- Mg2Ir2P (P4/mbm): DFT (r2SCAN) colour CIELAB (L*) 74, colour CIELAB (a*) 0.00, colour CIELAB (b*) 2, colour CIELAB (C*) 2